DFT results

Formula	Symmetry	Method	Result	expt.
Ta3Au2	I4/mmm	DFT (r2SCAN)	shear modulus 74.4 GPa; Young's modulus 200 GPa; Poisson ratio 0.34; density 17.7 g/cm³; hydrostatic bulk modulus 211 GPa; universal anisotropy index 1.0	-
C6H10O	P212121	r2SCAN+rVV10	shear modulus 6.2 GPa; Young's modulus 15.6 GPa; Poisson ratio 0.27; density 1.23 g/cm³; hydrostatic bulk modulus 11.2 GPa; universal anisotropy index 0.76	-
Bi2Se2S	R3m	r2SCAN+rVV10	shear modulus 20.5 GPa; Young's modulus 51.3 GPa; Poisson ratio 0.25; density 7.19 g/cm³; hydrostatic bulk modulus 30.6 GPa; universal anisotropy index 1.6	-
ScPd9Ga2	P4/mmm	DFT (r2SCAN)	shear modulus 49.9 GPa; Young's modulus 136 GPa; Poisson ratio 0.37; density 10.5 g/cm³; hydrostatic bulk modulus 170 GPa; universal anisotropy index 1.7	-
Rb3(B12H12)Cl	R-3m	DFT (r2SCAN)	shear modulus 11.6 GPa; Young's modulus 28.6 GPa; Poisson ratio 0.23; density 2.17 g/cm³; hydrostatic bulk modulus 17.6 GPa; universal anisotropy index 0.22	-
AgF3	Pnma	DFT (r2SCAN)	shear modulus 16.1 GPa; Young's modulus 35.3 GPa; Poisson ratio 0.10; density 4.41 g/cm³; hydrostatic bulk modulus 13.4 GPa; universal anisotropy index 2.8	-
TaBe2	Fd-3m	DFT (r2SCAN)	shear modulus 134 GPa; Young's modulus 319 GPa; Poisson ratio 0.19; density 9.59 g/cm³; hydrostatic bulk modulus 174 GPa; universal anisotropy index 0.02	density 8.95 g/cm³
Y2MgPd	P4/mmm	DFT (r2SCAN)	shear modulus 26.9 GPa; Young's modulus 70.1 GPa; Poisson ratio 0.30; density 5.24 g/cm³; hydrostatic bulk modulus 55.7 GPa; universal anisotropy index 0.74	-
KNbTe2	R-3m	DFT (r2SCAN)	shear modulus 19 GPa; Young's modulus 47 GPa	-
SrMg5Sb4	P-3m1	DFT (r2SCAN)	shear modulus 21 GPa; Young's modulus 54 GPa	-
Ca(IO3)2·H2O	P21/c	DFT (r2SCAN)	shear modulus 21.1 GPa; Young's modulus 52.7 GPa; Poisson ratio 0.25; density 4.26 g/cm³; hydrostatic bulk modulus 34.5 GPa; universal anisotropy index 0.15	density 4.24 g/cm³ (brueggenite)
DyAuIn2	I4/mmm	DFT (r2SCAN)	shear modulus 34 GPa; Young's modulus 89 GPa	-
fluorite-type cobalt disilicide	Fm-3m	DFT-PBEsol	shear modulus 75 GPa; Young's modulus 201 GPa	Young's modulus 160 GPa
PbLa2Te4	I-42d	r2SCAN+rVV10	shear modulus 23 GPa; Young's modulus 60 GPa	-
Mg5FeRh6	Immm	DFT (r2SCAN)	shear modulus 71.6 GPa; Young's modulus 183 GPa; Poisson ratio 0.28; density 7.61 g/cm³; hydrostatic bulk modulus 138 GPa; universal anisotropy index 0.23	-
Ba6Mn5O15	R32	r2SCAN+U	shear modulus 50.1 GPa; Young's modulus 130 GPa; Poisson ratio 0.29; density 5.90 g/cm³; hydrostatic bulk modulus 103 GPa; universal anisotropy index 0.58	-